Calculations on In2VF6 (P21/c) with r²SCAN+U yield a bulk modulus B of 21 GPa.

Calculations on Al4As5Ga (No. 82) with PET-OMat-S (machine-learned potential) yield a bulk modulus B of 65 GPa.

With PET-OMat-S (machine-learned potential), we obtain for NiRe5 (No. 123) a bulk modulus B of 306 GPa.

Calculations on (C2H10N2)(C4H2O4) (No. 2) with r²SCAN+rVV10 yield a bulk modulus B of 28 GPa.

Calculations on Al2GaGe2RuSc3 (No. 38) with DFT-r2SCAN yield a bulk modulus B of 111 GPa.

Calculations on Y3InC (Pm-3m) with DFT-r2SCAN yield a bulk modulus B of 83 GPa.

Calculations on CoScSi (No. 62) with DFT-r2SCAN yield a bulk modulus B of 127 GPa.

With DFT-PBEsol, we obtain for CsH2K (No. 160) a bulk modulus B of 12 GPa.